Computed values

At the RPBE level, the (111) surface of TiMnGa2 (space group P4/mmm) shows an adsorption energy of C by RPBE of 2.74 eV.
At the RPBE level, the (11-20) surface of Mn4Ge3Si (space group R3) (slab: large) shows an adsorption energy of C by RPBE of 2.28 eV, an adsorption energy of O by RPBE of -0.37 eV and an adsorption energy of C less that of O by RPBE of 2.65 eV.